r2SCAN run on Y6RhS4 (Cmcm) finished: magnetization M = 0.04 μB per atom
HSE06 run on YIn2ScO6 (P1, no. 1) finished: calculated smallest valence-to-conduction band gap at the same k-point = 4.186 eV
r2SCAN with HSE06's shift run on a-Al2O3-B2O3-SiO2 (23 mol% SiO2 and 20.4 mol% B2O3, balance Al2O3) (remark: a learned potential made the glass) finished: calculated E_Tauc = 6.099 eV, optical constant n at 633 nm = 1.612
r2SCAN+rVV10 run on Rb2Bi2S3F2 (C2/m, no. 12) finished: d_NN(Bi–F) = 2.22 angstrom, d_NN(Rb–F) = 2.70 angstrom, d_NN(Bi–S) = 2.77 angstrom
HSE06 run on Hg2GeTe4 (I-4), +2.25% shear strain between [001] and [100] finished: lowest Γ-point phonon frequency excluding acoustic modes (imaginary reported as negative) = 34.78 cm⁻¹
r2SCAN+rVV10 run on MnTe (F-43m), (331) surface (remark: may be polar) finished: surface formation energy = 0.58 J/m2
r2SCAN+rVV10 run on amorphous Ta76Ti14Si10 oxide (remark: a learned potential made the glass) finished: specific mass = 6.70 g/cm³
GW (G0W0 from r2SCAN) run on PdP2O6 (Pmna, no. 53) finished: calculated smallest direct gap = 5.09 eV, Z factor at the valence band edge = 0.77, QP weight at the CBM = 0.78, calculated band-gap energy (incl. SOC) = 4.97 eV, calculated minimum direct band gap with spin-orbit coupling = 5.04 eV